Simulation summary

cubic perovskite NbO₃Sr in #221 by PBE -> volume of the conventional unit cell (Z = 1) 66.72 Å³
Mo₁₇O₄₇ in #10 by MACE-MPA-0 (machine-learned potential) -> cell volume 912.0 Å³, number of atoms in the cell 64
CoPdSi₄ in #166 by PBEsol -> unit-cell volume (hexagonal axes, Z = 3) 251.9 Å³
PtRh₇ in #71 by PET-OMat-S (machine-learned potential) -> unit-cell volume 227.6 Å³, number of formula units Z 2
O₅PV₂ in #15 by PBE0 -> unit-cell volume (Z = 4) 356.2 Å³, volume per atom 11.13 Å³
Zr5RuSb2 in Pbcn by PBEsol -> unit cell volume (32 atoms) 668.2 Å³
C₁₀H₈N₂Se in #2 by r²SCAN+rVV10 -> unit cell volume 430.5 Å³, number of formula units Z 2
AuHgLu₂ in #225 by r²SCAN -> cell volume V 361.3 Å³, number of atoms in the cell 16
YAu8In in P4/m by PBE -> volume of the unit cell 192.4 Å³, number of formula units Z 1
CN₂Pb₃S₂ in #36 by r²SCAN+rVV10 -> cell volume (Z = 4) 682.2 Å³
AlInSe₂ in #15 by WC -> unit cell volume 402.6 Å³, number of formula units Z 4
AlMnV in #107 by LDA -> unit-cell volume 72.91 Å³, number of formula units Z 2, volume per atom 12.15 Å³
As₂C₁₂Y₃ in #164 by rev-vdW-DF2 -> cell volume (Z = 1) 219.8 Å³
Al₃In₂Zn in #123 by rMS-RPBEl -> unit cell volume (Z = 1) 117.0 Å³, volume per atom 19.50 Å³
NbO in P4/nmm by r²SCAN -> unit cell volume (Z = 2) 46.52 Å³
FeSb₂ in #58 by PBEsol -> unit-cell volume 115.8 Å³, number of formula units Z 2, volume per atom 19.29 Å³
BaCu₂Ge₂ in #139 by PBE -> unit cell volume 205.1 Å³, number of atoms in the cell 10
As₂Cd₂Ra in #164 by PBEsol -> volume of the unit cell 138.8 Å³, number of atoms in the cell 5
Hf₄N₇NbZr₂ in #12 by MACE-MPA-0 (machine-learned potential) -> unit cell volume (Z = 2) 329.9 Å³, volume per atom 11.78 Å³
NbRu₂Ta in #123 by r²SCAN -> unit-cell volume 63.43 Å³, number of atoms in the cell 4
S₃Se₅Sn₄ in #8 by MACE-MPA-0+D3(BJ) (machine-learned potential) -> unit cell volume 583.4 Å³, number of formula units Z 2, volume per atom 24.31 Å³
HfVO4 in I41md by MACE-MPA-0 (machine-learned potential) -> cell volume V (Z = 4) 278.5 Å³
Cd₃S₂Se in #119 by r²SCAN -> volume of the conventional unit cell 317.9 Å³, number of atoms in the cell 12
Cd₃Hg₂SeTe₄ in #8 by Stillinger-Weber (force field) -> unit cell volume (20 atoms) 650.7 Å³, volume per atom 32.54 Å³
Bi₃Sb₂Se₂ in #2 by r²SCAN -> unit cell volume 226.8 Å³, number of formula units Z 1, volume per atom 32.40 Å³
B₆Dy₂Ni₃ in #65 by r²SCAN -> cell volume V (Z = 2) 229.5 Å³, volume per atom 10.43 Å³
CoTi₂ in #139 by r²SCAN -> volume of the conventional unit cell 86.66 Å³, number of atoms in the cell 6
CdInBr3 in Pnma by PBEsol -> conventional cell volume 579.0 Å³, number of atoms in the cell 20
cubic diamond (C) by LDA -> unit cell volume 44.97 Å³, number of atoms in the cell 8
AuRb in #63 by optB86b-vdW -> cell volume (Z = 4) 280.4 Å³
CaCd3Zn2N2As2 in Pm by PBEsol -> unit cell volume (10 atoms) 178.4 Å³, volume per atom 17.84 Å³
cotunnite-type CaH₂ by SCAN -> cell volume 140.3 Å³, number of formula units Z 4